[HSE06] LaLuO3 (R-3c): calculated band gap = 5.65 eV [experiment: LaLuO3 (perovskite, Pnma): optical gap = 5.6 eV]
[r²SCAN] BaSr2O3 (P-3m1): calculated band gap = 3.18 eV
[HSE06] LiCeSnCl6 (P-31c): calculated band gap = 4.21 eV
[HSE06] YPd2Bi (Pmmn): calculated band gap = 0.00 eV
[HSE06] C40H28O2P2 (P-1): calculated band gap = 2.99 eV
[r²SCAN] La2CuGa3 (P-6m2): calculated band gap = 0.00 eV
[HSE06] Cs2PbCrBr6 (I4/mmm): calculated band gap = 1.22 eV
[r²SCAN] wurtzite GaAs, -3% biaxial strain parallel to (11-20): calculated band gap = 0.76 eV [experiment: unstrained GaAs (phase not stated): band gap = 1.43 eV (near room temperature)]
[HSE06] EuAu2GeSi (I4mm): calculated band gap = 0.00 eV
[r2SCAN+D3] EuBiW2O9 (Pnma): calculated band gap = 0.40 eV
[B1WC] Hg4S3Te (P-4m2) (remark: doubtful: the k-mesh, or the interpolation on it, may be too coarse): calculated band gap = 0.42 eV
[HSE06] Zn5SeTe4 (I-4): calculated band gap = 2.14 eV